DFT results

YTi3N5 (space group Pbam)
functional: r2SCAN meta-GGA
net moment: 0.00 μB/formula unit

SrPb₂V₂O₈ (space group R3̄m, rhombohedral)
functional: r2SCAN meta-GGA
net moment: 0.00 μB/formula unit

ThPaB4C2 (space group Pmm2)
functional: DFT (PBEsol)
net moment: 0.00 μB/formula unit

TaCo₂RhH (space group P4/mmm, tetragonal)
functional: r2SCAN meta-GGA
net moment: 0.93 μB/formula unit

GdHfN₂ (space group Fd3̄m, cubic)
functional: DFT (PBE)
net moment: 0.00 μB/formula unit

BaAg₂Te₂ (space group Pnma, orthorhombic)
functional: HSE06+D3
net moment: 0.00 μB/formula unit

Pb21CoV6O28(PO4)7 (space group R3)
functional: r2SCAN+rVV10
net moment: 0.00 μB/formula unit

CsK2As7 (space group R3)
functional: r2SCAN meta-GGA
net moment: 0.00 μB/formula unit